Within r2SCAN+rVV10, Pm-3m NbRh3(100) on Fd-3m Si(100) is found to have a shortest distance across of 2.33 Å and an interface dipole of -0.543 eV.
P42/mnm RuO2(110) on Fm-3m MgSe(100) was studied in r2SCAN+rVV10, where its shortest distance across equals 1.95 Å and its interface dipole equals 1.04 eV.
Within r2SCAN+rVV10, Fm-3m TiC(100) on Fd-3m Si(100) is found to have a shortest distance across of 1.86 Å and an interface dipole of 0.0556 eV.
Within r2SCAN+rVV10, a film of SrRuO<sub>3</sub>(100) on SiC(110) [F-43m] is found to have a shortest distance across of 1.63 Å and an interface dipole of -0.67 eV.
Within r2SCAN+rVV10, a film of Cu(110) on zinc-blende BN(110) is found to have a shortest distance across of 2.02 Å and an interface dipole of -0.349 eV.
Within r2SCAN+rVV10, a film of Nb(110) on Cd<sub>2</sub>GeAs<sub>4</sub>(001), lattice match 3 is found to have a shortest distance across of 2.53 Å and an interface dipole of 0.0369 eV.
Within r2SCAN+rVV10, a film of cubic magnesium aluminate (100) on rhombohedral lithium cobalt oxide (10-14) is found to have a shortest distance across of 1.78 Å.
Fd-3m MgAl2O4(100) on Pm-3m Mg3NF3(100) was studied in r2SCAN+rVV10, where its shortest distance across equals 1.94 Å.
Within r2SCAN+rVV10, a film of PtCoO<sub>2</sub>(0001) on NaI(100) is found to have a shortest distance across of 2.62 Å and an interface dipole of 2.70 eV.
Within r2SCAN+rVV10, Fm-3m ZrB12(100) on I41md TaP(001) is found to have a shortest distance across of 2.16 Å and a contact potential of 0.354 eV.
Within r2SCAN+rVV10, a film of MoSi<sub>2</sub>(110) on Ag<sub>2</sub>ZnSnS<sub>4</sub>(001) is found to have a shortest distance across of 2.48 Å and an interface dipole of -0.593 eV.
Within r2SCAN+rVV10, a film of Ni(100) on Bi<sub>2</sub>SiO<sub>5</sub>(100) is found to have a shortest distance across of 1.94 Å.
Within r2SCAN+rVV10, a film of MgAu(110) on Cu<sub>3</sub>NbS<sub>4</sub>(110) is found to have a shortest distance across of 2.48 Å.
a film of body-centered cubic W(111) on MgTe(10-10) was studied in r2SCAN+rVV10, where its shortest distance across equals 2.74 Å and its interface dipole equals -0.427 eV.
Within r2SCAN+rVV10, a film of Au(100) on cubic GaN(100) is found to have a shortest distance across of 2.13 Å and an interface dipole of -2.07 eV.
Within r2SCAN+rVV10, a film of WSi<sub>2</sub>(001) on LuN(100) is found to have a shortest distance across of 1.84 Å and an interface dipole of 2.09 eV.
Pm-3m FeCo(110) on P63/mmc NiSb(0001) was studied in r2SCAN+rVV10, where its shortest distance across equals 2.37 Å and its contact potential equals 0.62 eV.
Within r2SCAN+rVV10, a film of BeF<sub>2</sub>(10-10) on P<sub>2</sub>O<sub>5</sub>(100) is found to have a shortest distance across of 1.69 Å.
a film of IrO<sub>2</sub>(100) on SiC<sub>2</sub>N<sub>4</sub>(110), lattice match 2 was studied in r2SCAN+rVV10, where its shortest distance across equals 1.64 Å and its interface dipole equals 0.908 eV.
Fm-3m CaTe(100) on P3221 SiO2(10-11), fit 2 was studied in r2SCAN+rVV10, where its shortest distance across equals 2.08 Å.
Within r2SCAN+rVV10, a film of Cu<sub>3</sub>Sn(001) on Bi<sub>2</sub>O<sub>2</sub>Se(112) is found to have a shortest distance across of 2.33 Å.
Within r2SCAN+rVV10, a film of WN(0001) on Si<sub>2</sub>N<sub>2</sub>O(010) is found to have a shortest distance across of 2.02 Å and an interface dipole of 0.14 eV.
a film of TaAs(001) on GeS(100) was studied in r2SCAN+rVV10, where its shortest distance across equals 2.47 Å.
a film of ThRh<sub>3</sub>(111) on Nb<sub>2</sub>O<sub>5</sub>(100) was studied in r2SCAN+rVV10, where its shortest distance across equals 2.22 Å and its interface dipole equals -1.35 eV.
a film of ScAl<sub>3</sub>(100) on Ba<sub>2</sub>ZnN<sub>2</sub>(001) was studied in r2SCAN+rVV10, where its shortest distance across equals 2.07 Å and its interface dipole equals 2.88 eV.
Within r2SCAN+rVV10, a film of TmAu(100) on Ag<sub>2</sub>ZnSiO<sub>4</sub>(010) is found to have a shortest distance across of 2.10 Å and an interface dipole of -1.49 eV.
a film of AuSn(10-10) on VFeSb(100) was studied in r2SCAN+rVV10, where its shortest distance across equals 2.61 Å and its interface dipole equals 0.61 eV.
Fm-3m Rh(111) on Pnma SrCaGe(001) was studied in r2SCAN+rVV10, where its shortest distance across equals 2.41 Å and its interface dipole equals 2.76 eV.
Within r2SCAN+rVV10, a film of Co<sub>2</sub>FeSi(110) on SiGe(110) is found to have a shortest distance across of 2.25 Å and an interface dipole of 0.639 eV.
a film of ScPt(110) on AlInAs<sub>2</sub>(112) [zincblende (110)] was studied in r2SCAN+rVV10, where its shortest distance across equals 2.51 Å and its interface dipole equals -0.56 eV.
a film of MgAl<sub>2</sub>O<sub>4</sub>(100) on Sr<sub>3</sub>Ti<sub>2</sub>O<sub>7</sub>(001) was studied in r2SCAN+rVV10, where its shortest distance across equals 1.80 Å.
Within r2SCAN+rVV10, a film of Ta<sub>4</sub>AlC<sub>3</sub>(0001) on GaSb(110) is found to have a shortest distance across of 2.58 Å and an interface dipole of 0.688 eV.